{"compound": "SrC2O4·H2O", "space_group": "P-1", "system": "electron transport", "method": "r²SCAN + spin-orbit coupling", "Seebeck coefficient at 900 K (doping 1e+18 per cm³) [μV/K]": -773, "Seebeck coefficient at 900 K (doping 1e+19 per cm³) [μV/K]": -574, "Seebeck coefficient at 900 K (doping 1e+20 per cm³) [μV/K]": -376, "Seebeck coefficient at 900 K (doping 1e+21 per cm³) [μV/K]": -174}
{"compound": "Ba2SrIn2As4", "space_group": "C2/m", "system": "holes in the valence band", "method": "HSE06 + spin-orbit coupling", "Seebeck coefficient at 900 K (doping 1e+18 per cm³) [μV/K]": 51, "Seebeck coefficient at 900 K (doping 1e+19 per cm³) [μV/K]": 422, "Seebeck coefficient at 900 K (doping 1e+20 per cm³) [μV/K]": 256, "Seebeck coefficient at 900 K (doping 1e+21 per cm³) [μV/K]": 96}
{"compound": "GeSiTe3", "space_group": "P-31m", "system": "at 600 K", "method": "r²SCAN+rVV10", "remark": "metallic, and in good metals electrons carry most of the heat; the lattice part leaves out scattering by electrons, so may be too high", "lattice thermal conductivity (a) [W/(m K)]": 1.5, "lattice thermal conductivity (b) [W/(m K)]": 1.5, "lattice thermal conductivity (c) [W/(m K)]": 0.54}
{"compound": "silicon", "system": "Ga_Si–Sn_Si", "method": "HSE06 hybrid DFT", "binding energy (positive if they attract) (Ga_Si(-1) + Sn_Si(0) + h⁺ → Ga_Si–Sn_Si(0)) [eV]": 0.17, "binding energy (positive if they attract) (Ga_Si(-1) + Sn_Si(0) → Ga_Si–Sn_Si(-1)) [eV]": -0.03}